| crystal | symmetry | method | result |
|---|---|---|---|
| PbZnTe2 | P3m1, trigonal | LDA | unit cell volume (Z = 3) 328.2 Å³ |
| In5P4As | Imm2, orthorhombic | PBE | unit cell volume (20 atoms) 541.0 Å³ |
| Ba2AgO3 | Immm, orthorhombic | HSE06 | volume of the conventional unit cell 217.4 Å³; number of atoms in the cell 12 |
| Ag2Pb2BrCl5 | Cm, monoclinic | PET-MAD-S 1.6 (machine-learned potential) | unit-cell volume 663.4 Å³; number of atoms in the cell 20; volume per atom 33.17 Å³ |